crystal & symmetry & functional & remark & result \\
\hline
Mg6LaHf & P4/mmm, #123 & DFT-r2SCAN & - & theoretical density 4.010 g/cm³; average nearest-neighbor distance 3.098 Å; lattice parameter along the a axis 5.151 Å; c 7.228 Å; average of the 8 shortest interatomic distances from the Hf site 3.046 Å \\
amorphous As29Ge19Si11Se41 & - & r²SCAN+rVV10 & a learned potential made the glass & mass per unit volume 4.24 g/cm³ \\
KCuO2 & Pnma, #62 & r²SCAN+U & - & theoretical density 3.19 g/cm³; decomposition energy (negative if stable) 25 meV/atom \\
MoRhP & Pnma, #62 & r²SCAN+rVV10 & - & theoretical density 9.46 g/cm³; decomposition energy (negative if stable) 6 meV/atom; cohesive energy (E_coh) 5.78 eV atom⁻¹; DOS(EF) 0.33 per eV per atom \\
LaAu2ZnSi & I-4m2 & DFT-r2SCAN & - & theoretical density 10.23 g/cm³; average nearest-neighbor distance 2.705 Å; lattice parameter along the a axis 4.395 Å; c 10.53 Å; average of the 4 shortest interatomic distances from the Si site 2.531 Å \\
GdScO2 & R-3m, #166 & DFT-r2SCAN & - & theoretical density 7.61 g/cm³; decomposition energy (negative if stable) 118 meV/atom; cohesive energy (E_coh) 6.51 eV atom⁻¹; DOS(EF) 0.25 per eV per atom \\
amorphous 82.1SiO2–12.6GeO2–5.3Al2O3 (mol%) & - & r²SCAN+rVV10 & a learned potential made the glass & mass per unit volume 2.42 g/cm³ \\
MoNi4As2 & P42/mnm, #136 & DFT-r2SCAN & - & theoretical density 9.16 g/cm³; decomposition energy (negative if stable) 103 meV/atom; cohesive energy (E_coh) 4.41 eV atom⁻¹; DOS(EF) 0.58 per eV per atom \\
HfNb3(PO4)6 & R3, #146 & DFT-r2SCAN & - & theoretical density 3.45 g/cm³ \\
NiMnF8 & Imm2, #44 & r²SCAN+rVV10 & - & theoretical density 4.12 g/cm³; cohesive energy (E_coh) 3.66 eV atom⁻¹ \\
amorphous Co81B19 & - & DFT-r2SCAN & a learned potential made the glass & mass per unit volume 8.41 g/cm³ \\
a-As29Ge15S46Te10 & - & r²SCAN+rVV10 & a learned potential made the glass & mass per unit volume 3.54 g/cm³ \\